Q: What does DFT (r2SCAN) give for La₂Ni₃RhGa₄ (space group P4̄m2, #115)?
A: The E_above_hull is 13 meV atom⁻¹, the atomization energy per atom is 4.51 eV/atom, the DOS(EF) is 0.62 per eV per atom, the band value of the electronic specific heat coefficient is 14.7 mJ/(mol K²) and the ρ_calc is 7.88 g/cm3.

Q: What does DFT (r2SCAN) give for La₄V₅Si₄O₂₂ (space group C2/m, #12)?
A: The E_above_hull is 0.0 meV atom⁻¹, the atomization energy per atom is 6.63 eV/atom, the DOS(EF) is 0.16 per eV per atom, the band value of the electronic specific heat coefficient is 13.3 mJ/(mol K²) and the ρ_calc is 5.10 g/cm3.

Task: estimate the DFT (r2SCAN) result for Mg5Ta3N8 (space group R-3m).
Answer: E_above_hull 36 meV atom⁻¹, atomization energy per atom 5.72 eV/atom, DOS(EF) 0.16 per eV per atom, band value of the electronic specific heat coefficient 5.9 mJ/(mol K²), ρ_calc 7.78 g/cm3 and DFT+SOC formation energy -1.294 eV/atom

Q: What does DFT (r2SCAN) give for HfZr₂Co₂ (space group P4/mbm, #127)?
A: The E_above_hull is 161 meV atom⁻¹, the atomization energy per atom is 5.57 eV/atom, the DOS(EF) is 1.11 per eV per atom, the band value of the electronic specific heat coefficient is 13.00 mJ/(mol K²), the ρ_calc is 9.08 g/cm3 and the DFT+SOC formation energy is -0.136 eV/atom.

Q: What does DFT (r2SCAN) give for Y3NiZn (space group Fmmm)?
A: The E_above_hull is 67 meV atom⁻¹, the atomization energy per atom is 3.94 eV/atom, the DOS(EF) is 0.78 per eV per atom, the band value of the electronic specific heat coefficient is 9.20 mJ/(mol K²) and the ρ_calc is 5.59 g/cm3.

Task: estimate the r2SCAN+U+rVV10 result for Rb₃KMn₂Cl₉ (space group P3̄m1, #164).
Answer: E_above_hull 38 meV atom⁻¹, DOS(EF) 0.17 per eV per atom, band value of the electronic specific heat coefficient 5.9 mJ/(mol K²) and ρ_calc 2.83 g/cm3

Q: What does DFT (r2SCAN) give for CaScPt₂Zn (space group I4̄m2, #119)?
A: The E_above_hull is 68 meV atom⁻¹, the atomization energy per atom is 4.77 eV/atom, the DOS(EF) is 0.41 per eV per atom, the band value of the electronic specific heat coefficient is 4.85 mJ/(mol K²), the ρ_calc is 8.91 g/cm3 and the DFT+SOC formation energy is -0.952 eV/atom.

Task: estimate the r2SCAN+rVV10 result for Ba₂YMg₂Bi₄ (space group C2/m, #12).
Answer: E_above_hull 14 meV atom⁻¹, atomization energy per atom 3.44 eV/atom, DOS(EF) 0.12 per eV per atom, band value of the electronic specific heat coefficient 2.52 mJ/(mol K²), ρ_calc 6.86 g/cm3 and DFT+SOC formation energy -0.911 eV/atom

Task: estimate the DFT (r2SCAN) result for Cu₃SnS₄ (space group P4̄3m, #215).
Answer: E_above_hull 0.0 meV atom⁻¹, atomization energy per atom 3.78 eV/atom, DOS(EF) 0.50 per eV per atom, band value of the electronic specific heat coefficient 9.44 mJ/(mol K²), ρ_calc 4.73 g/cm3 and DFT+SOC formation energy -0.432 eV/atom
As measured, Cu3SnS4 (kuramite, I-42m) has a density of 4.56 g/cm³ (calculated from cell, X-ray).

Q: What does DFT (r2SCAN) give for Hf₂NbPd (space group P4/mmm, #123)?
A: The E_above_hull is 44 meV atom⁻¹, the atomization energy per atom is 6.17 eV/atom, the DOS(EF) is 0.81 per eV per atom, the band value of the electronic specific heat coefficient is 7.60 mJ/(mol K²), the ρ_calc is 12.26 g/cm3 and the DFT+SOC formation energy is -0.353 eV/atom.

Task: estimate the DFT (r2SCAN) result for Fe₁₄GaSi (space group P4/mmm, #123).
Answer: E_above_hull 64 meV atom⁻¹, atomization energy per atom 4.59 eV/atom, DOS(EF) 0.49 per eV per atom, band value of the electronic specific heat coefficient 18.4 mJ/(mol K²) and ρ_calc 7.63 g/cm3

Q: What does DFT (r2SCAN) give for SrIn₇Sn₄ (space group P1̄, #2)?
A: The E_above_hull is 64 meV atom⁻¹, the atomization energy per atom is 2.74 eV/atom, the DOS(EF) is 0.36 per eV per atom, the band value of the electronic specific heat coefficient is 10.3 mJ/(mol K²), the ρ_calc is 6.66 g/cm3 and the DFT+SOC formation energy is -0.110 eV/atom.

Task: estimate the DFT (r2SCAN) result for YMg₄Co (space group Pmma, #51).
Answer: E_above_hull 89 meV atom⁻¹, atomization energy per atom 2.60 eV/atom, DOS(EF) 0.41 per eV per atom, band value of the electronic specific heat coefficient 5.82 mJ/(mol K²) and ρ_calc 3.13 g/cm3

Q: What does r2SCAN+rVV10 give for LaYBi (space group P4/nmm, #129)?
A: The E_above_hull is 3 meV atom⁻¹, the atomization energy per atom is 4.57 eV/atom, the DOS(EF) is 0.74 per eV per atom, the band value of the electronic specific heat coefficient is 5.22 mJ/(mol K²), the ρ_calc is 7.47 g/cm3 and the DFT+SOC formation energy is -0.845 eV/atom.

Task: estimate the DFT (r2SCAN) result for La3Ru3Zn8 (space group Immm).
Answer: E_above_hull 72 meV atom⁻¹, atomization energy per atom 3.31 eV/atom, DOS(EF) 0.51 per eV per atom, band value of the electronic specific heat coefficient 16.8 mJ/(mol K²) and ρ_calc 7.75 g/cm3

Task: estimate the DFT (r2SCAN) result for Ca₃Cu₆(PO₄)₈ (space group P1, #1).
Answer: E_above_hull 140 meV atom⁻¹, atomization energy per atom 4.95 eV/atom, DOS(EF) 0.10 per eV per atom, band value of the electronic specific heat coefficient 11.8 mJ/(mol K²) and ρ_calc 3.32 g/cm3